DFT results

According to DD-RSH-CAM, a vacancy on the sulfur sublattice in zinc-blende CdS in F-43m has a transition level above valence band (+2/0) of 1.82 eV and a transition level below conduction band (+2/0) of 0.86 eV.
At the r2SCAN level, Ca3Rh3Zn in Cmcm shows an electrons per atom (filled shells, Rh 4d) of 8.8, a band centre from the Fermi level (filled shells, Rh 4d) of -1.89 eV, an electrons per atom (filled shells, Zn 3d) of 10 and a band centre from the Fermi level (filled shells, Zn 3d) of -6.92 eV.
At the r2SCAN level, PbWO3(SeO3) in P-1 shows a theoretical band gap of 3.00 eV.
According to r2SCAN, K3GaO3 in C2/m has a bulk modulus of 44 GPa.